the Boltzmann equation for a metal (r2SCAN, scaled by Ziman's formula, with PBEsol's spin-orbit correction) gives NbW3 in Fm-3m a Ziman resistivity ρ_e-ph at T = 77 K of 0.65 micro-ohm cm.